Simulation summary

With DFT-r2SCAN, we obtain for Sc6Ni2In (space group Immm, no. 71) a Ni–Ni nearest-neighbor distance of 2.39 Å, a minimum Sc–Ni interatomic distance of 2.52 Å and a minimum Sc–In interatomic distance of 2.89 Å.

Calculations on TiNbMn2 (space group P4/mmm, no. 123) with DFT-PBEsol yield an E_form of -0.2 eV per atom.

With DFT-PBEsol, we obtain for B5Al3N4As4 (space group R3m, no. 160) a volume of 12 A^3/atom.

Calculations on epsilon-titanium dihydride (space group I4/mmm, no. 139) with DFT-r2SCAN yield an unscreened plasma frequency of 3.31 eV, a root-mean-square Fermi velocity of 3.32 ×10⁵ m/s, a bulk resistivity × electron mean free path of 15.5 ×10⁻¹⁶ Ω m², a lowest free-carrier plasma energy of 3.24 eV, a maximum plasma frequency of 3.42 eV and a resistivity–mean free path product along the best axis of 14.4 ×10⁻¹⁶ Ω m².

Calculations on Si on Zr's site next to Si on Zr's site in monoclinic ZrO2 (space group P21/c) with DFT-HSE06 (remark: a level of Si_Zr–Si_Zr may be missing) yield a metastable E(0/1-) - E_VBM of 5.11 eV.

With DFT-r2SCAN, we obtain for CaCu2In (space group Pnma, no. 62) a width of the hyperbolic frequency range of 0.00 eV and a mean interband ε″ (800–2500 nm) of 46.

Calculations on LuCoC2 (space group Amm2, no. 38) ([001]–[010] shear strain: +2.25%) with DFT-PBEsol yield a lowest Γ-point phonon frequency excluding acoustic modes (imaginary reported as negative) of 175.3 1/cm.

With DFT-HSE06, we obtain for a neutral Te-site vacancy (V(Te)) in a sheet of ZrTe (zirconium monotelluride) (36 atoms per supercell) (remark: doubtful) an ionization potential (IP) of 3.9 eV.